We ran r²SCAN on Ba2NdCu2NbO8 [P4/mmm] and found that its Neel point ignoring 4f magnetism is 208 K, its TMF (4f moments excluded) is 358 K, its paramagnetic Curie temperature θp with 4f moments omitted is -299 K, its magnon energy bandwidth is 398 meV, its spin-wave velocity vsw (maximum) is 130 km/s and its magnon velocity (minimum) is 13 km/s.